## orthorhombic Li$_2$TlCa$_4$InO$_8$(101) surface [Cmmm]
band alignment in G0W0 (on r2SCAN's bands) results
remark: the crystal distorts in a learned potential
surface ionisation energy by G0W0: 5.37 eV
surface electron affinity by G0W0: 2.42 eV
barrier for holes from rutile TiO2 by G0W0: -2.80 eV
limiting barrier from rutile TiO2 by G0W0: -2.80 eV
barrier for electrons from rutile TiO2 by G0W0 at the most stable face: 2.36 eV